First-principles data

formula & space group & case & functional & DOS within ~0.2 eV of E$_F$ [states/eV per atom] \\
\hline
Hf$_3$IrHg$_2$Al$_3$ & P$\bar{6}$2m, hexagonal & under 12 GPa & vdW-DF2 & 0.326 \\